First-principles data

Q: What does r2SCAN meta-GGA give for SrOsO5 in Cc?
A: The formation energy from the elements is -1.67 eV per atom.

Q: What does DFT (PBEsol) give for Au2Al in P63/mmc?
A: The formation energy from the elements is -0.30 eV per atom.
Experiment gives Au2Al (γ) a formation enthalpy of -104.7 kJ/mol.